First-principles data

Compound & Space group & Method & Result \\
\hline
orthorhombic La$_3$InTe$_2$ & #71 & r²SCAN+rVV10 & field gradient Vzz (In) 9.09 ×10²¹ V/m²; field gradient's asymmetry (In) 0.46; quadrupole coupling size (In) 170 MHz; highest NQR line (In) 27.8 MHz; field gradient Vzz (Te) -1.44 ×10²¹ V/m²; field gradient's asymmetry (Te) 0.52 \\
tetragonal manganese selenogallate (MnGa$_2$Se$_4$) & #111 & r²SCAN+rVV10 shifted to the HSE06 gap & calculated onset above band gap 0.17 eV; onset of direct absorption at 10 per μm 3.32 eV; direct absorption at 589 nm 1.3 per μm; efficiency of an ideal solar cell 0.5 μm thick by direct absorption 19.5 % \\
r-boron monosulfide & - & rev-vdW-DF2 & lowest optical phonon at the zone centre (negative if imaginary) 203.6 cm⁻¹; mean lattice thermal conductivity at 300 K 137.3 W/(m K); lattice thermal conductivity across the c axis at 300 K 203.1 W/(m K); lattice thermal conductivity along the c axis at 300 K 5.791 W/(m K); mean lattice thermal conductivity at 300 K with a single isotope of each element 152.3 W/(m K) \\
LiAgHg2Br6 & R-3 & r²SCAN+rVV10 & electrons per atom (filled shells, Ag 4d) 9.9; band centre from the valence band top (filled shells, Ag 4d) -2.01 eV; electrons per atom (filled shells, Hg 5d) 10; band centre from the valence band top (filled shells, Hg 5d) -6.33 eV; electrons per atom (filled shells, Br 4p) 5.6; band centre from the valence band top (filled shells, Br 4p) -2.23 eV \\
orthorhombic silver(I) telluride (Ag$_2$Te) & #59 & DFT (r2SCAN) & permittivity at 633 nm (ε1) 12; permittivity at 633 nm (ε2) 12 \\
CrP3O9 & P21/c & r²SCAN+U & magnetic moment 0.00 μB per atom \\
MgIr2 & P63/mmc & PBEsol with spin–orbit coupling & phonon energy below which half of the resistivity at 77 K lies 12 meV \\
triclinic BaCaLaBiO$_6$ & #2 & r²SCAN shifted to the HSE06 gap & onset of direct absorption at 1 per μm 3.95 eV; calculated onset above band gap 0.52 eV; onset of direct absorption at 10 per μm 4.16 eV; direct absorption at 589 nm 0.00 per μm; efficiency of an ideal solar cell 0.5 μm thick by direct absorption 0.1 % \\